DFT results

ordered Mg0.5Cd0.5Se (R3m), substitutional Li impurity at the Mg site
functional: r2SCAN+rVV10 with HSE06 band edges
remark: further charges may be stable
emission linewidth at 300 K for electron capture by the 0 charge state: 0.38 eV

cubic Au(111) deposited on cubic CsBr(110)
functional: r2SCAN+rVV10 with HSE06 band edges
remark: this method failed a lab check: a barrier's change between two metals on one substrate
Schottky barrier to the conduction band: 3.40 eV
Schottky barrier to the valence band: 2.16 eV

Ni7PdPt3 (P1)
functional: r2SCAN meta-GGA
electronic density of states N(E_F) with SO coupling: 1.14 per eV per atom

Ca4RhAu (C2/c)
functional: r2SCAN meta-GGA
electronic density of states at the Fermi level N(E_F): 0.52 per eV per atom

Na4Ge2Te5 (P-1)
functional: r2SCAN+rVV10
Ge 4s PDOS per atom integrated over occupied states: 1.4
DOS-weighted average of E − E_VBM over occupied Ge 4s states: -8.98 eV
Ge 4p PDOS per atom integrated over occupied states: 2.5
Te 5s PDOS per atom integrated over occupied states: 1.8
DOS-weighted average of E − E_VBM over occupied Te 5s states: -10.28 eV
Te 5p PDOS per atom integrated over occupied states: 4.7

VNiRhZn (P4mm)
functional: r2SCAN meta-GGA
ρλ product along the least favorable axis: 23.8 ×10⁻¹⁶ Ω m²
spin polarization of the current: 51 %

ordered Hf0.5Ti1.5CS (P3m1)
functional: r2SCAN meta-GGA
single-crystal elastic constant C11: 348 GPa
single-crystal elastic constant C12: 88.6 GPa
single-crystal elastic constant C13: 103 GPa
single-crystal elastic constant C33: 371 GPa
single-crystal elastic constant C44: 158 GPa
single-crystal elastic constant C14: -5.0 GPa

CdCo3P8O24 (C2)
functional: r2SCAN+U
closest P–O contact distance: 1.47 Å
closest Co–O contact distance: 2.03 Å
closest Cd–O contact distance: 2.18 Å

NaBiHf2O6 (Imm2), +2% uniaxial strain along [001]
functional: HSE06 hybrid DFT
lowest optical phonon frequency at Γ (imaginary shown as negative): 33.97 cm-1

SrLa4Pd4 (I4/m)
functional: r2SCAN meta-GGA
average volume of strontium atoms by Bader partitioning: 25.7 Å^3
average volume of lanthanum atoms by Bader partitioning: 27.6 Å^3
average volume of palladium atoms by Bader partitioning: 36.2 Å^3

Pd5Pt3 (R-3m)
functional: r2SCAN meta-GGA
colour parameter L*: 89
a* value: 1
CIE b*: 3
CIELAB chroma C*: 3

Cd2P6O17 (P2_1/c), substitutional S impurity at the O site, site 4e at 0.45 0.64 0.58
functional: r2SCAN with HSE06 band edges
remark: By its imaginary polar vibration the perfect crystal would distort at 0 K, and these numbers are for the undistorted form
zero-phonon line energy E_ZPL for capture of an electron by the defect with charge +1: 5.14 eV
lattice relaxation energy for electron capture by the +1 charge state: 1.73 eV
average vibrational quantum for electron capture by a centre of charge +1: 69 meV
classical barrier height E_b for radiationless electron capture at defect charge +1: 1.67 eV
E_em (radiative e⁻ capture, initial charge +1): 3.40 eV
emission linewidth at 300 K for electron capture by the +1 charge state: 0.87 eV

HoRh3Si7 (R-3c)
functional: r2SCAN+rVV10
crystal density: 6.80 g/cm^3
formation energy with respect to competing phases: -6 meV/atom
total density of states (TDOS) at E_F: 0.12 per eV per atom

BaHf2CuAs4 (Cmcm)
functional: r2SCAN meta-GGA
Ba 5p PDOS per atom integrated over occupied states: 6.0
Ba 5p-band center vs. E_F (occupied states): -13.14 eV
Hf 5d PDOS per atom integrated over occupied states: 2.8
Cu 3d PDOS per atom integrated over occupied states: 9.7
Cu 3d-band center vs. E_F (occupied states): -3.13 eV
As 4s PDOS per atom integrated over occupied states: 1.6

Sr3LaMn2W2O12 (P2_1)
functional: HSE06 hybrid DFT
calculated band gap: 0.53 eV

Pb2MnO4 (P-42_1c)
functional: revTPSS
remark: in its own antiferromagnetic order
net magnetization: 0.00 Bohr magnetons per atom

Nb15W (Cmmm)
functional: r2SCAN meta-GGA
Nb 4d PDOS per atom integrated over occupied states: 4.2
Nb 4d-band center vs. E_F (occupied states): -1.68 eV
W 5d PDOS per atom integrated over occupied states: 4.9
W 5d-band center vs. E_F (occupied states): -1.88 eV

Mn2Co2IrPdAl2 (P-4m2)
functional: r2SCAN meta-GGA
closest Co–Al contact distance: 2.55 Å
closest Mn–Co contact distance: 2.55 Å
closest Mn–Ir contact distance: 2.55 Å
closest Pd–Al contact distance: 2.57 Å

film of cubic Ca(110) on rhombohedral CaGa2As2(11-20), lattice match 3
functional: r2SCAN+rVV10
minimum atom–atom distance between film and substrate: 2.76 Å
interfacial dipole: -0.741 eV

lacroixite (NaAl(PO4)F)
functional: r2SCAN meta-GGA
rms vibrational amplitude of sodium along a single axis at T = 0 K: 0.067 Å
rms vibrational amplitude of aluminum along a single axis at T = 0 K: 0.043 Å
rms vibrational amplitude of phosphorus along a single axis at T = 0 K: 0.037 Å
rms vibrational amplitude of oxygen along a single axis at T = 0 K: 0.053 Å
rms vibrational amplitude of fluorine along a single axis at T = 0 K: 0.054 Å

tetragonal Mn2B (I4/mcm)
functional: r2SCAN meta-GGA
electronic density of states at the Fermi level N(E_F): 0.30 per eV per atom

PaOCl (C2/m)
functional: HSE06 hybrid DFT
calculated band gap: 1.20 eV

Sc4FeRu (P4/mmm)
functional: r2SCAN meta-GGA
Sc 3d PDOS per atom integrated over occupied states: 1.8
Sc 3d-band center vs. E_F (occupied states): -1.60 eV
Fe 3d PDOS per atom integrated over occupied states: 6.9
Fe 3d-band center vs. E_F (occupied states): -1.65 eV
Ru 4d PDOS per atom integrated over occupied states: 7.5
Ru 4d-band center vs. E_F (occupied states): -2.37 eV

CaMg2Zn6 (Immm)
functional: r2SCAN meta-GGA
absorption cross section per particle volume (C_abs/V) for a small sphere immersed in water, 400 to 700 nm: 12 μm²/μm³
absorption cross section per particle volume (C_abs/V) for a small sphere immersed in water, 700 to 1350 nm: 2.8 μm²/μm³